DFT-PBE run on Cr4TiZr [#164] finished: total spin moment = 0.00 μB per formula unit
r²SCAN+rVV10 run on KAuH2 [I4/mcm] finished: total spin moment = 0.00 μB per formula unit